crystal, space group, case, method, result
triclinic Ag14Mn2Te9, P-1, -, r2SCAN+rVV10, hole mass (at 27° from the normal to the ac plane) 0.18 m_e; hole mass (at 20° from the normal to the bc plane) 0.77 m_e; hole mass (at 14° from [011]) 1.1 m_e
monoclinic Sr2MnCdO2Se2, Cm, -, r2SCAN, mean electron mass 0.27 electron masses
Rb2HfBr4I2, C2/m, on the lattice of Rb2TiBr4I2, PET-OMat-S (machine-learned potential), lowest optical phonon at the zone centre (negative if imaginary) 16.75 cm⁻¹
orthorhombic Cs2Te, Pnma, holes, HSE06+SOC, Seebeck coefficient at 600 K (doping 1e+18 per cm³) 694 μV/K; Seebeck coefficient at 600 K (doping 1e+19 per cm³) 496 μV/K; Seebeck coefficient at 600 K (doping 1e+20 per cm³) 302 μV/K; Seebeck coefficient at 600 K (doping 1e+21 per cm³) 125 μV/K